## AgSbSr [P6$_3$/mmc]
r2SCAN+rVV10 results
C$_{11}$: 122 GPa
C$_{12}$: 43.5 GPa
C$_{13}$: 23.4 GPa
C$_{33}$: 58.4 GPa
C$_{44}$: 28.0 GPa

## Au$_2$La$_2$Y [P4/mbm]
r2SCAN meta-GGA results
C$_{11}$: 79.4 GPa
C$_{12}$: 65.3 GPa
C$_{13}$: 50.9 GPa
C$_{33}$: 90.1 GPa
C$_{44}$: 19.9 GPa
C$_{66}$: 22.1 GPa

## SrCd(SeO3)2 [P21/c]
r2SCAN meta-GGA results
C$_{11}$: 72.3 GPa
C$_{12}$: 18.1 GPa
C$_{13}$: 17.0 GPa
C$_{22}$: 59.3 GPa
C$_{23}$: 27.0 GPa
C$_{33}$: 57.8 GPa

## silver antimony selenide [C2/c]
r2SCAN meta-GGA results
C$_{46}$: 1.1 GPa

## cadmium thiogallate (CdGa$_2$S$_4$)
r2SCAN meta-GGA results
C$_{16}$: 2.1 GPa

## potassium tetrafluoropalladate(II) [C2/m]
r2SCAN meta-GGA results
C$_{46}$: 2.5 GPa

## Hf$_3$N$_2$Zr$_5$ [Ibam]
r2SCAN meta-GGA results
C$_{44}$: 32.6 GPa
C$_{55}$: 73.0 GPa
C$_{66}$: 81.2 GPa

## CuHfInMg [P4mm]
r2SCAN meta-GGA results
C$_{11}$: 118 GPa
C$_{12}$: 69.8 GPa
C$_{13}$: 59.8 GPa
C$_{33}$: 86.8 GPa
C$_{44}$: 55.4 GPa
C$_{66}$: 48.6 GPa

## strontium hexafluorogermanate [R$\bar{3}$]
r2SCAN meta-GGA results
C$_{15}$: -13.8 GPa

## Ba$_4$SeTe$_3$ [Cmmm]
r2SCAN+rVV10 results
C$_{44}$: 12.8 GPa
C$_{55}$: 36.2 GPa
C$_{66}$: 12.7 GPa

## Ni4Ga3Al [R3]
r2SCAN meta-GGA results
C$_{15}$: -0.8 GPa

## BaPt$_4$Sn$_{12}$ [Im$\bar{3}$]
r2SCAN meta-GGA results
C$_{11}$: 139 GPa
C$_{12}$: 54.9 GPa
C$_{44}$: 9.8 GPa